{"compound": "BaPd(SeO3)2", "space_group": "C2/c", "system": "at 300 K", "method": "r2SCAN meta-GGA", "κ-weighted median phonon group velocity for transport along the least conductive direction [km s⁻¹]": 1.0, "median relaxation time of heat-carrying phonons along the lowest-κ direction [ps]": 5.9}
{"compound": "P-Cu₂WS₄", "system": "at 300 K", "method": "r²SCAN+rVV10", "κ-weighted median phonon group velocity for transport along the least conductive direction [km s⁻¹]": 1.1, "median relaxation time of heat-carrying phonons along the lowest-κ direction [ps]": 38}
{"compound": "Na₂MgSiO₄", "space_group": "Pna2₁", "system": "at 300 K", "method": "r2SCAN meta-GGA", "median group velocity v_g of the heat carriers [km s⁻¹]": 3.1}
{"compound": "BaSn(BO₃)₂", "space_group": "R3̄", "system": "at 600 K", "method": "r2SCAN meta-GGA", "κ-weighted median phonon group velocity for transport along the least conductive direction [km s⁻¹]": 1.7, "median relaxation time of heat-carrying phonons along the lowest-κ direction [ps]": 4.6}
{"compound": "NaZnPO4", "space_group": "P21/c", "system": "at 300 K", "method": "r2SCAN meta-GGA", "median group velocity v_g of the heat carriers [km s⁻¹]": 2.5}
{"compound": "strontium cobalt nitride (SrCoN₃)", "space_group": "C2/m", "system": "at 300 K", "method": "r2SCAN meta-GGA", "κ-weighted median phonon group velocity for transport along the least conductive direction [km s⁻¹]": 1.5}
{"compound": "Zn4(P2S6)3", "space_group": "C2/m", "system": "at 300 K", "method": "r²SCAN+rVV10", "median speed of heat-carrying phonons along the highest-κ direction [km s⁻¹]": 2.0, "τ_median of heat carriers along the axis of largest κ [ps]": 13}
{"compound": "BiSbTe", "space_group": "Pnma", "system": "at 300 K", "method": "r²SCAN+rVV10", "median speed of heat-carrying phonons along the highest-κ direction [km s⁻¹]": 0.95, "τ_median of heat carriers along the axis of largest κ [ps]": 10}
{"compound": "Hf2N2S", "space_group": "Immm", "system": "at 300 K", "method": "r2SCAN meta-GGA", "median speed of heat-carrying phonons along the highest-κ direction [km s⁻¹]": 2.3, "τ_median of heat carriers along the axis of largest κ [ps]": 21}
{"compound": "demicheleite-(I) (BiSI)", "system": "at 300 K", "method": "r²SCAN+rVV10", "median speed of heat-carrying phonons along the highest-κ direction [km s⁻¹]": 1.1, "τ_median of heat carriers along the axis of largest κ [ps]": 8.3}
{"compound": "BaNi₂(PO₄)₂", "space_group": "R3̄", "system": "at 600 K", "method": "r²SCAN+U", "median speed of heat-carrying phonons along the highest-κ direction [km s⁻¹]": 2.3, "τ_median of heat carriers along the axis of largest κ [ps]": 2.1}
{"compound": "Cs2SnAs2O6", "space_group": "P-3m1", "system": "at 300 K", "method": "r2SCAN meta-GGA", "κ-weighted median phonon group velocity for transport along the least conductive direction [km s⁻¹]": 1.1, "median relaxation time of heat-carrying phonons along the lowest-κ direction [ps]": 6.5}
{"compound": "cesium copper oxide (CsCuO)", "space_group": "Cmcm", "system": "at 300 K", "method": "r²SCAN+rVV10", "median speed of heat-carrying phonons along the highest-κ direction [km s⁻¹]": 1.7, "τ_median of heat carriers along the axis of largest κ [ps]": 1.5}
{"compound": "Pb₂HgO₂I₂", "space_group": "C2/m", "system": "at 300 K", "method": "r²SCAN+rVV10", "median speed of heat-carrying phonons along the highest-κ direction [km s⁻¹]": 1.1, "τ_median of heat carriers along the axis of largest κ [ps]": 8.5}
{"compound": "cuprorivaite (CaCuSi₄O₁₀)", "system": "at 300 K", "method": "r2SCAN meta-GGA", "median speed of heat-carrying phonons along the highest-κ direction [km s⁻¹]": 2.1}
{"compound": "MoTeSe", "space_group": "R3m", "system": "at 300 K", "method": "r²SCAN+rVV10", "κ-weighted median phonon group velocity for transport along the least conductive direction [km s⁻¹]": 1.1, "median relaxation time of heat-carrying phonons along the lowest-κ direction [ps]": 110}